{"formula": "Cs16Ag8LaSc7Br48", "sg": "Fm-3m", "xc": "r2SCAN", "hole mass in the heaviest direction [mₑ]": 0.94, "holes' distance to the next band at their edge [eV]": 0.00, "holes' least distance to the next band, among the states near their edge [eV]": 0.00, "distance from the holes' edge to the other spin's [eV]": 0.00}